Calculated properties

At the r²SCAN level, Ni2GaAs (space group P21/c) shows a real part of the dielectric constant at a wavelength of 633 nm of -0.45 and an imaginary dielectric function ε$_2$(633 nm) of 21.